- monoclinic HfGeO4 (space group P21/c, monoclinic): r2SCAN meta-GGA mean nearest-neighbour (NN) distance of hafnium for a coordination number of 6 2.067 Å